DFT results

We ran r2SCAN+rVV10 on LiAlP₂S₆ in C2/c (temp. 600 K) and found that its 50% quantile of the κ_L-weighted phonon frequency distribution for a 100 nm grain size is 58 1/cm and its 90% quantile of the κ_L-weighted phonon frequency distribution for a 100 nm grain size is 132 1/cm.

When ZnIn₂CrO₆ in P1 (temp. 300 K) is calculated with r2SCAN+U, the 50% quantile of the κ_L-weighted phonon frequency distribution for a 100 nm grain size is 74 1/cm and the 90% quantile of the κ_L-weighted phonon frequency distribution for a 100 nm grain size is 182 1/cm.

When Ca₃NF₃ in Pm3̄m (temp. 600 K) is calculated with r²SCAN, the 50% quantile of the κ_L-weighted phonon frequency distribution for a 100 nm grain size is 135 1/cm and the 90% quantile of the κ_L-weighted phonon frequency distribution for a 100 nm grain size is 308 1/cm.

We ran r2SCAN+rVV10 on ordered Ba₀.₇₅Sr₀.₂₅S in Cmmm (temp. 300 K) and found that its 50% quantile of the κ_L-weighted phonon frequency distribution for a 100 nm grain size is 59 1/cm and its 90% quantile of the κ_L-weighted phonon frequency distribution for a 100 nm grain size is 123 1/cm.

We ran r2SCAN+U on Fe(SeO₃)F in P2₁/c (temp. 300 K) and found that its 50% quantile of the κ_L-weighted phonon frequency distribution for a 100 nm grain size is 68 1/cm and its 90% quantile of the κ_L-weighted phonon frequency distribution for a 100 nm grain size is 232 1/cm.

We ran r²SCAN on La₃CrWO₆S₃ in P6₃/m (temp. 300 K) and found that its 50% quantile of the κ_L-weighted phonon frequency distribution for a 100 nm grain size is 72 1/cm and its 90% quantile of the κ_L-weighted phonon frequency distribution for a 100 nm grain size is 300 1/cm.

When MgCrBO₄ in Pnma (temp. 300 K) is calculated with r2SCAN+U, the 50% quantile of the κ_L-weighted phonon frequency distribution for a 100 nm grain size is 152 1/cm and the 90% quantile of the κ_L-weighted phonon frequency distribution for a 100 nm grain size is 279 1/cm.

When CuCoAlO₄ in P4₁22 (temp. 300 K) is calculated with r2SCAN+U, the 50% quantile of the κ_L-weighted phonon frequency distribution for a 100 nm grain size is 108 1/cm and the 90% quantile of the κ_L-weighted phonon frequency distribution for a 100 nm grain size is 232 1/cm.

When Lu15ScO24 in C2 (at 600 K) is calculated with r²SCAN, the 50% quantile of the κ_L-weighted phonon frequency distribution for a 100 nm grain size is 57 1/cm and the 90% quantile of the κ_L-weighted phonon frequency distribution for a 100 nm grain size is 123 1/cm.

We ran r2SCAN+rVV10 on Ag₃Hg₂In₃Te₈ in P4̄ (temp. 300 K) and found that its 50% quantile of the κ_L-weighted phonon frequency distribution for a 100 nm grain size is 30 1/cm and its 90% quantile of the κ_L-weighted phonon frequency distribution for a 100 nm grain size is 76 1/cm.

We ran r²SCAN on RbGaCr₂O₈ in C2/m (temp. 300 K) and found that its 50% quantile of the κ_L-weighted phonon frequency distribution for a 100 nm grain size is 84 1/cm and its 90% quantile of the κ_L-weighted phonon frequency distribution for a 100 nm grain size is 347 1/cm.

We ran r²SCAN on BaYGe4N7 in P63mc (at 300 K) and found that its 50% quantile of the κ_L-weighted phonon frequency distribution for a 100 nm grain size is 104 1/cm and its 90% quantile of the κ_L-weighted phonon frequency distribution for a 100 nm grain size is 276 1/cm.